compound, space group, functional, computed VBM–CBM gap [eV]
triclinic FrTlS4, No. 1, hybrid DFT (HSE06), 2.1
trigonal K3V3O8, No. 164, hybrid DFT (HSE06), 2.8
BaYLiAg, I4/mmm, SCAN+rVV10, 0.0
trigonal Ti3CrSe8, No. 164, hybrid DFT (HSE06), 0.0